Calculated properties

LiPbInO4 in Imma, No. 74 was studied in r2SCAN shifted to the HSE06 gap, where its index of refraction for a-polarized light (589 nm) equals 2.03, its n (E ∥ b, λ = 589 nm) equals 2.07 and its real part of the refractive index for E ∥ c at 589 nm equals 2.09.
Within r2SCAN+rVV10, USb in Pm-3m is found to have an average atomic basin volume of uranium from Bader analysis of 23.6 Å^3 and an average atomic basin volume of antimony from Bader analysis of 28.7 Å^3.
Within r2SCAN+rVV10, Ba$_2$In$_3$Bi$_2$ in C2/m, #12 is found to have a volume-specific absorption cross-section σ$_{abs}$/V of a small sphere in H₂O (400–700 nm) of 14 μm²/μm³ and a volume-specific absorption cross-section σ$_{abs}$/V of a small sphere in H₂O (700–1350 nm) of 4.7 μm²/μm³.
LaMg4Ag2 in P42/mnm was studied in r2SCAN meta-GGA, where its ΔH$_f$ equals -0.2 eV atom⁻¹.
AgIn$_3$As$_2$S$_2$ in P$\bar{4}$m2, #115 (at T = 300 K) was studied in r2SCAN+rVV10, where its a-axis lattice thermal conductivity equals 2.3 W m-1 K-1, its lattice thermal conductivity κ$_l$ in the b direction equals 2.3 W m-1 K-1 and its lattice thermal conductivity along the c axis equals 0.64 W m-1 K-1.
NiIn$_{10}$S$_{10}$ in Pbam, #55 was studied in r2SCAN shifted to the HSE06 gap, where its computed onset energy in excess of the band gap E$_g$ equals 0.03 eV, its threshold energy for direct absorption of 10 per micrometer equals 2.15 eV, its direct-transition absorption coefficient α(589 nm) equals 7.1 per μm and its photovoltaic efficiency limit of a 0.5 μm film from direct optical transitions equals 6.1 %.
Sn$_2$Cd$_3$S$_3$Se$_2$ in R3m, #160 was studied in r2SCAN meta-GGA, where its ΔH$_f$ equals -0.5 eV atom⁻¹.
Mg2Pd2InGa in Pmc21 was studied in r2SCAN meta-GGA, where its product of resistivity and electron mean free path along the least favourable axis equals 19.5 ×10⁻¹⁶ Ω m².
Within r2SCAN meta-GGA, IrBiP in P2$_1$/c, #14 (at T = 600 K) is found to have a median mean free path of heat-carrying phonons of 64 nm, a median v$_g$ (heat carriers) of 2.3 km s⁻¹ and a median relaxation time of heat-carrying phonons of 28 ps.
TaSe2 in R-3m was studied in r2SCAN+rVV10, where its imaginary dielectric function ε$_2$ (interband only) at 0.5 eV equals 11, its imaginary dielectric function ε$_2$ (interband only) at 0.75 eV equals 13, its imaginary dielectric function ε$_2$ (interband only) at 1 eV equals 15, its imaginary dielectric function ε$_2$ (interband only) at 1.25 eV equals 14, its imaginary dielectric function ε$_2$ (interband only) at 1.5 eV equals 10 and its imaginary dielectric function ε$_2$ (interband only) at 2 eV equals 4.0.
Within r2SCAN+rVV10, Fm-3m Au(100) on Fddd Sc2S3(001) is found to have a minimum interfacial distance of 2.51 angstrom and an interfacial dipole of 0.76 eV.
CrP$_3$O$_9$ in P2$_1$/c, #14 was studied in r2SCAN+U, where its Cr root mean square displacement (1D RMSD) at 298 K equals 0.070 angstrom, its P root mean square displacement (1D RMSD) at 298 K equals 0.079 angstrom and its O root mean square displacement (1D RMSD) at 298 K equals 0.108 angstrom.
Within r2SCAN meta-GGA, NdPdGa in Pnma is found to have a phonon cutoff energy of 23 meV.
Y$_2$Pd in Pnma, #62 was studied in r2SCAN meta-GGA, where its reflectance trough wavelength equals 400 nm and its reflectance at the dip minimum equals 37 %.
Within r2SCAN meta-GGA, tetragonal Rh$_2$CoSb is found to have a mean atomic volume of 15 Å³/atom.
A free-standing 2D crystal of ZrSiTe (+3% uniaxial strain along the shortest lattice vector) was studied in CHGNet 0.3.0 (machine-learned potential) (remark: without LO-TO splitting), where its highest phonon wavenumber at q = 0 (without LO–TO splitting) equals 288 cm^-1.
Within r2SCAN+U, Cr3O5(OH) in Cm is found to have a computed bandgap of 0.0 eV.
Within DFT (PBEsol), SrCuAgGeS$_3$Se in P1, #1 is found to have a bulk modulus B$_0$ of 51 GPa.
Within HSE06 with spin–orbit coupling, free holes in La$_2$O$_2$(O$_2$) in C2/m, #12 is found to have a maximum power factor divided by relaxation time at 300 K of 21 ×10¹⁰ W/(m K² s), a maximum power factor divided by relaxation time at 600 K of 43 ×10¹⁰ W/(m K² s) and a maximum power factor divided by relaxation time at 900 K of 49 ×10¹⁰ W/(m K² s).
CaB$_2$N$_2$H$_{10}$ in C2, #5 was studied in r2SCAN+rVV10, where its absolute value of the nuclear quadrupole coupling constant of boron equals 0.266 MHz, its highest B NQR frequency equals 0.136 MHz, its electric field gradient (EFG) V$_{zz}$ at nitrogen nuclei equals -7.08 ×10²¹ V/m², its asymmetry parameter of the electric field gradient at N equals 0.36, its absolute value of the nuclear quadrupole coupling constant of nitrogen equals 3.50 MHz and its highest N NQR frequency equals 2.94 MHz.
Within r2SCAN shifted to the HSE06 gap, AgNbWO$_6$ in P$\bar{3}$1c, #163 is found to have a n$_o$(589 nm) of 2.52 and a real part of the refractive index for E ∥ c at 589 nm of 2.42.
Within r2SCAN meta-GGA, La$_2$Pt$_6$Al in P$\bar{3}$m1, #164 is found to have an absolute value of the nuclear quadrupole coupling constant of aluminum of 9.07 MHz and a highest Al NQR frequency of 2.72 MHz.
CaRh$_2$P$_2$ in I4/mmm, #139 was studied in r2SCAN meta-GGA, where its energy width ΔE of the hyperbolic window equals 0.00 eV and its average interband ε₂ between 800 and 2500 nm equals 29.
Sc4Hf3O12 in P1 was studied in r2SCAN meta-GGA, where its energy above hull (E$_{hull}$) equals 15 meV atom⁻¹, its cohesive energy (E$_{coh}$) equals 7.46 eV atom⁻¹, its ρ equals 6.85 g cm⁻³ and its formation energy per atom including spin-orbit coupling equals -3.814 eV atom⁻¹.
Within r2SCAN meta-GGA, Cu$_2$InAlSe$_2$S$_2$ in C2, #5 (remark: signs depend on the cell's orientation) is found to have a linear EO (Pockels) coefficient r$_{22}$ of -0.80 pm/V and a linear EO (Pockels) coefficient r$_{12}$ of 0.79 pm/V.
CuAgZnGa in F$\bar{4}$3m, #216 was studied in r2SCAN meta-GGA, where its Ga 4s electron count per atom (filled states) equals 1.4, its centre of gravity of the occupied Ga 4s states with respect to the Fermi energy equals -7.23 eV, its Ga 4p electron count per atom (filled states) equals 3.1 and its centre of gravity of the occupied Ga 4p states with respect to the Fermi energy equals -3.90 eV.
Within r2SCAN with HSE06's shift, Ge–Se glass (14 at.% Ge and 86 at.% Se) (remark: a learned potential made the glass; this method failed a lab check: Tauc gap, between like materials) is found to have a computed band gap energy by the Tauc method of 1.613 eV.
FeRh$_5$Ga$_4$ in P4/mmm, #123 was studied in r2SCAN+rVV10, where its total magnetic moment per atom equals 0.4 μB per atom.
NaHgPO$_4$ in Cmcm, #63 was studied in r2SCAN meta-GGA, where its G-modulus equals 36.0 GPa, its E-modulus equals 93.4 GPa, its Poisson's ratio σ equals 0.30, its ρ equals 5.95 g cm⁻³, its bulk modulus (K) equals 67.0 GPa and its A^U equals 1.6.
Within r2SCAN shifted to the HSE06 gap, MgPtTeO$_6$ in P$\bar{3}$1c, #163 is found to have a n$_o$(589 nm) of 2.24 and a real part of the refractive index for E ∥ c at 589 nm of 2.00.
a Bi$_4$GeS$_7$(0001) slab in P$\bar{3}$m1, #164 (S termination above Bi, S and Ge, from the bulk band edges) was studied in r2SCAN+rVV10, where its surface IP equals 6.2 eV.
CrUMoO6 in P-31c was studied in r2SCAN+U, where its effective density of states for holes at T = 300 K equals 1.8e+20 cm⁻³, its valence-band separation E$_{v1}$ − E$_{v2}$ within the VBM spin channel equals 0.10 eV and its energy distance to the opposite-spin VBM equals 1.32 eV.